DFT results

## NbSiP (space group I4/mmm)
r2SCAN results
DOS at the Fermi level: 0.38 per eV per atom

## Mg2PdSn2 (space group C2/m)
r2SCAN results
DOS at the Fermi level: 0.33 per eV per atom

## Ni9ScSr2 (space group R-3m)
r2SCAN results
DOS at the Fermi level: 0.61 per eV per atom

## FeBi2O6 (space group P42/mnm)
r²SCAN+U results
DOS at the Fermi level: 0.20 per eV per atom

## Hf2Co2Zn3 (space group C2/m)
r2SCAN results
DOS at the Fermi level: 0.50 per eV per atom

## Mn4Zr4Si7 (space group I4/mmm)
r2SCAN results
DOS at the Fermi level: 0.50 per eV per atom

## InZnNi2 (space group Fm-3m)
r2SCAN results
DOS at the Fermi level: 0.51 per eV per atom

## PdYb2Ge6 (space group Cmce)
r2SCAN results
DOS at the Fermi level: 0.61 per eV per atom